First-principles data

tetragonal Zr-Ga compound Zr<sub>2</sub>Ga (I4/mcm)
functional: r2SCAN
energy below which phonons contribute half of the electrical resistivity at 77 K: 14 meV

tetragonal calcium palladium phosphide (CaPd<sub>2</sub>P<sub>2</sub>) (I4/mmm)
functional: r2SCAN
energy below which phonons contribute half of the electrical resistivity at 77 K: 10 meV